Calculated properties

In2Ga2AlAs5 (space group Imm2, orthorhombic); r²SCAN; highest zone-center phonon frequency of the computed cell 347.0 cm-1
Zr2CuPdAl2 (space group C2/m, monoclinic); SevenNet-l3i5 (machine-learned potential); highest zone-center phonon frequency of the computed cell 419.3 cm-1; mixing enthalpy with respect to Imma ZrCuAl and Imma ZrPdAl -9.643 meV atom⁻¹